1. Al2Ca (Imma, no. 74): r2SCAN meta-GGA absorption of a small sphere in water (400 to 700 nm) 11 μm²/μm³, absorption of a small sphere in water (700 to 1350 nm) 4.4 μm²/μm³